crystal  symmetry  system  theory  remark  result
Sc4SbSe2  Cmcm  -  DFT-r2SCAN  -  optical absorption per unit volume of a small spherical particle in water between 400 and 700 nm 22 μm²/μm³; optical absorption per unit volume of a small spherical particle in water between 700 and 1350 nm 8.7 μm²/μm³
LaMgIr  P-62m  -  DFT-r2SCAN  -  optical absorption per unit volume of a small spherical particle in water between 400 and 700 nm 15 μm²/μm³; optical absorption per unit volume of a small spherical particle in water between 700 and 1350 nm 5.2 μm²/μm³
Sc2TaNbGe2  P-4m2  -  DFT-r2SCAN  -  unsigned on-site spin magnetic moment (Sc, w/ SOC) 0.26 μB; total spin moment (SOC included) 1.15 μB per formula unit
Al5Bi3O12  Ia-3d  H_i center  r²SCAN with HSE06 band edges  -  trap level Et − Ev (+1/−1) 2.88 eV; trap depth Ec − Et (+1/−1) 1.49 eV
Re5V3  P4/mmm  -  PET-OMat-S (machine-learned potential)  without LO-TO splitting  highest phonon wavenumber at q = 0 (without LO–TO splitting) 306 cm^-1
(110)-oriented In4NiSr surface  Cmcm  4.3 Å film  DFT-r2SCAN  doubtful  D(E) averaged from about 0.2 eV below to about 0.2 eV above EF 0.667 states/eV per atom
Sn2Pb3SSe4  R3m  -4.5% biaxial strain in the (0001) plane  DFT-r2SCAN  -  theoretical band-gap energy 0.00 eV
cubic zirconium(IV) oxide  Fm-3m  -  r²SCAN+rVV10  -  maximum acousto-optic figure of merit M2 for longitudinal waves 0.96 10⁻¹⁵ s³/kg; maximum n⁷p²/(ρv) for Brillouin scattering 103.3 10⁻⁹ m² s/kg; pressure derivative of the average refractive index (dn/dP) -0.84 10⁻³ per GPa; stress-optical constant C_max 4.69 per TPa